Simulation summary

Crystal, Symmetry, Functional, Splitting of the top two valence bands [eV]
Tl2SeBr2Cl4, No. 139, r²SCAN+rVV10, 0.09
K2TiF8, C2/m, r2SCAN, 0.01
Rb3Y3PtO8, No. 166, r2SCAN, 0.02
Na2TlPaTe4, No. 10, r²SCAN+rVV10, 0.67